Simulation summary

BaAgBiSe3 in P21/m, at 300 K
functional: r2SCAN+rVV10
lattice thermal conductivity along the a axis: 0.70 W/mK
κ_ph ∥ b: 1.3 W/mK
lattice thermal conductivity κ_l in the c direction: 0.82 W/mK

ZnCN₂ (zinc cyanamide) in I-42d, tetragonal, 600 K
functional: r²SCAN
phonon thermal conductivity (κ_ph): 2.8 W/mK
monoisotopic lattice thermal conductivity: 2.8 W/mK
lattice thermal conductivity κ_L for 100 nm grains: 2.3 W/mK
lattice contribution to the thermal diffusivity: 1.1 mm²/s
isochoric heat capacity Cv: 2.63 MJ/(m³ K)
heat-capacity-weighted anharmonic phonon linewidth as a percentage of frequency: 7.7

ZnInGaO₄ (indium gallium zinc oxide) in Cmcm, orthorhombic, 600 K
functional: r²SCAN
phonon thermal conductivity (κ_ph): 8.6 W/mK
monoisotopic lattice thermal conductivity: 8.6 W/mK
lattice thermal conductivity κ_L for 100 nm grains: 6.0 W/mK
lattice contribution to the thermal diffusivity: 2.6 mm²/s
isochoric heat capacity Cv: 3.24 MJ/(m³ K)
heat-capacity-weighted anharmonic phonon linewidth as a percentage of frequency: 3.8

Ac2 O5 Pt1 Ra1 in P4/mbm, tetragonal, 300 K
functional: r²SCAN
lattice thermal conductivity along the a axis: 2.6 W/mK
κ_ph ∥ b: 2.6 W/mK
lattice thermal conductivity κ_l in the c direction: 2.7 W/mK

Cu1 Gd1 O2 in R-3m, rhombohedral, 300 K
functional: r²SCAN
lattice thermal conductivity along the a axis: 16 W/mK
κ_ph ∥ b: 16 W/mK
lattice thermal conductivity κ_l in the c direction: 18 W/mK

Eu2 Mg1 O7 Si2 in P-42₁m, tetragonal, 300 K
functional: r²SCAN
lattice thermal conductivity along the a axis: 2.3 W/mK
κ_ph ∥ b: 2.3 W/mK
lattice thermal conductivity κ_l in the c direction: 1.6 W/mK

Al2 Ge1 La6 S14 in P3, trigonal, 600 K
functional: r²SCAN
lattice thermal conductivity along the a axis: 0.91 W/mK
κ_ph ∥ b: 0.91 W/mK
lattice thermal conductivity κ_l in the c direction: 0.90 W/mK

baddeleyite-type scandium oxyfluoride, 600 K
functional: r²SCAN
lattice thermal conductivity along the a axis: 3.3 W/mK
κ_ph ∥ b: 4.4 W/mK
lattice thermal conductivity κ_l in the c direction: 5.0 W/mK

Ag1 Ba1 La1 Te3 in Cmcm, orthorhombic, 300 K
functional: r2SCAN+rVV10
lattice thermal conductivity along the a axis: 1.8 W/mK
κ_ph ∥ b: 0.66 W/mK
lattice thermal conductivity κ_l in the c direction: 0.95 W/mK

Ba2InOsO6 in Fm-3m, at 300 K
functional: r²SCAN
phonon thermal conductivity (κ_ph): 6.2 W/mK
monoisotopic lattice thermal conductivity: 6.2 W/mK
lattice thermal conductivity κ_L for 100 nm grains: 4.7 W/mK
lattice contribution to the thermal diffusivity: 2.5 mm²/s
isochoric heat capacity Cv: 2.46 MJ/(m³ K)
heat-capacity-weighted anharmonic phonon linewidth as a percentage of frequency: 2.3

Er₂S₃ (erbium sesquisulfide) in Pnma, orthorhombic, 300 K
functional: r²SCAN
phonon thermal conductivity (κ_ph): 3.5 W/mK
monoisotopic lattice thermal conductivity: 3.5 W/mK
lattice thermal conductivity κ_L for 100 nm grains: 2.5 W/mK
lattice contribution to the thermal diffusivity: 1.9 mm²/s
isochoric heat capacity Cv: 1.83 MJ/(m³ K)
heat-capacity-weighted anharmonic phonon linewidth as a percentage of frequency: 1.9

Al1 Ir1 Mg1 Ti1 in F-43m, cubic, 300 K
functional: r²SCAN
phonon thermal conductivity (κ_ph): 11 W/mK
monoisotopic lattice thermal conductivity: 11 W/mK
lattice thermal conductivity κ_L for 100 nm grains: 6.8 W/mK
lattice contribution to the thermal diffusivity: 4.5 mm²/s
isochoric heat capacity Cv: 2.44 MJ/(m³ K)
heat-capacity-weighted anharmonic phonon linewidth as a percentage of frequency: 1.0

Al1 Gd3 S7 Zn1 in P6₃, hexagonal, 300 K
functional: r²SCAN
phonon thermal conductivity (κ_ph): 1.5 W/mK
monoisotopic lattice thermal conductivity: 1.5 W/mK
lattice thermal conductivity κ_L for 100 nm grains: 1.1 W/mK
lattice contribution to the thermal diffusivity: 0.84 mm²/s
isochoric heat capacity Cv: 1.75 MJ/(m³ K)
heat-capacity-weighted anharmonic phonon linewidth as a percentage of frequency: 2.0

B6 Ba7 O18 Ti1 in R-3, rhombohedral, 300 K
functional: r²SCAN
lattice thermal conductivity along the a axis: 1.1 W/mK
κ_ph ∥ b: 1.1 W/mK
lattice thermal conductivity κ_l in the c direction: 1.2 W/mK

F6 Mn2 Zn1 in P4₂/mnm, tetragonal, 300 K
functional: r2SCAN+U
phonon thermal conductivity (κ_ph): 5.9 W/mK
monoisotopic lattice thermal conductivity: 5.9 W/mK
lattice thermal conductivity κ_L for 100 nm grains: 4.8 W/mK
lattice contribution to the thermal diffusivity: 2.0 mm²/s
isochoric heat capacity Cv: 2.88 MJ/(m³ K)
heat-capacity-weighted anharmonic phonon linewidth as a percentage of frequency: 3.5

Mn1 Te3 Th1 in Cmcm, orthorhombic, 300 K
functional: r2SCAN+rVV10
phonon thermal conductivity (κ_ph): 1.1 W/mK
monoisotopic lattice thermal conductivity: 1.1 W/mK
lattice thermal conductivity κ_L for 100 nm grains: 0.94 W/mK
lattice contribution to the thermal diffusivity: 0.82 mm²/s
isochoric heat capacity Cv: 1.38 MJ/(m³ K)
heat-capacity-weighted anharmonic phonon linewidth as a percentage of frequency: 3.8